Q: What does r²SCANh give for Ag2CrO4 (disilver chromate) (space group Pnma)?
A: The cell volume (28 atoms) is 385.8 Å³.

Task: estimate the r²SCAN+rVV10 result for CoLiSe (space group P4/nmm).
Answer: cell volume 88.80 Å³ and number of formula units Z 2

Task: estimate the r2SCAN result for Sc3Se2S (space group Immm).
Answer: cell volume (Z = 2) 234.2 Å³

Q: What does PBEsol give for Cd3TeS2 (space group Cmc21)?
A: The cell volume (24 atoms) is 662.2 Å³.

Task: estimate the r2SCAN result for RbCsF4 (space group I41/amd).
Answer: cell volume 924.2 Å³ and number of formula units Z 8

Task: estimate the GFN1-xTB (tight binding) result for fcc elemental ruthenium.
Answer: cell volume 56.13 Å³ and number of atoms in the cell 4

Q: What does PET-OMat-S (machine-learned potential) give for CaHfPt10 (space group P6/mmm)?
A: The cell volume (12 atoms) is 216.9 Å³.

Q: What does r²SCAN+U give for Ru4Fe3Cs3O16 (space group P-43m)?
A: The cell volume is 517.1 Å³, the number of atoms in the cell is 26 and the volume per atom is 19.89 Å³.

Q: What does PBEsol give for Ni3Pt3Fe2 (space group P4mm)?
A: The cell volume is 100.6 Å³, the number of formula units Z is 1 and the volume per atom is 12.57 Å³.

Q: What does HSE06 give for BiAgRbCs (space group Ama2)?
A: The cell volume is 690.1 Å³ and the number of atoms in the cell is 16.

Q: What does HSE06 give for CuNb2O6 (space group C2/c)?
A: The cell volume (Z = 4) is 447.5 Å³.

Task: estimate the MACE-MPA-0 (machine-learned potential) result for Mg2GeO4 (space group Pbam).
Answer: cell volume 141.9 Å³ and number of formula units Z 2